Calculations on Pb3Mg2S5 (space group R-3m) with PET-OMAD-S (machine-learned potential) yield a lowest zone-centre optic mode frequency (negative when imaginary) of 35.82 cm-1.

Calculations on AsBiLu4PSb (space group P2/m, #10) with GGA-PBEsol yield a formation energy per atom of -1.18 eV/atom.

Calculations on NaBaTeF (space group P4/nmm) with r²SCAN+rVV10 yield a bulk modulus of 37 GPa.

Calculations on p-type conduction in AlO3Rb3 (space group C2/m, #12) with r²SCAN+SOC (remark: The holes are so heavy that they may hop rather than move in bands, which the calculation assumes) yield a thermopower at 900 K for a doping level of 1e+18 cm⁻³ of 872 μV K⁻¹, a thermopower at 900 K for a doping level of 1e+19 cm⁻³ of 673 μV K⁻¹, a thermopower at 900 K for a doping level of 1e+20 cm⁻³ of 475 μV K⁻¹ and a thermopower at 900 K for a doping level of 1e+21 cm⁻³ of 276 μV K⁻¹.